DFT results

[r2SCAN meta-GGA] RbY3F10 (P63mc): density-of-states mass of conduction electrons = 1.1 m₀, electron effective density of states (Nc) at 300 K = 2.9e+19 per cm³, energy separation between the two lowest conduction bands = 0.12 eV, hole DOS effective mass = 31 m₀, effective DOS Nv (T = 300 K) = 4.3e+21 per cm³, energy separation ΔE to the next valence band = 0.00 eV
[r²SCAN+rVV10] amorphous Ti40Nb11Bi8Te41 oxide (remark: a learned potential made the glass; this method failed its lab check; its conductivities tend to be low): thermal conductivity at 600 K from Allen-Feldman theory = 0.789 W/(m K)